| Formula | Symmetry | Theory | Remark | Result |
|---|---|---|---|---|
| rhombohedral Pd4MgSc3 | R-3m, rhombohedral | r2SCAN | - | colour CIELAB (L*) 72; colour CIELAB (a*) 2; colour CIELAB (b*) 17; colour CIELAB (C*) 17 |
| orthorhombic Sb2TeS5 | Cmcm, orthorhombic | r2SCAN+rVV10 | - | magnetic moment 0.00 μB/atom |
| tetragonal IrMnO4 | I41md, tetragonal | r2SCAN | without scattering by spins | lattice thermal conductivity along a at 300 K by the Boltzmann equation in r2SCAN 43.79 W/(m K); lattice thermal conductivity along b at 300 K by the Boltzmann equation in r2SCAN 43.79 W/(m K); lattice thermal conductivity along c at 300 K by the Boltzmann equation in r2SCAN 53.41 W/(m K); mean lattice thermal conductivity with one isotope of each element at 300 K by the Boltzmann equation in r2SCAN 47.30 W/(m K); lattice thermal conductivity in its best direction at 300 K by the Boltzmann equation in r2SCAN 53.41 W/(m K) |
| Rb3CaSn2Br9 | P-3m1 | r2SCAN+rVV10 | - | nearest neighbours (Ca–Br) 2.82 Å; nearest neighbours (Sn–Br) 2.87 Å; nearest neighbours (Rb–Br) 3.89 Å |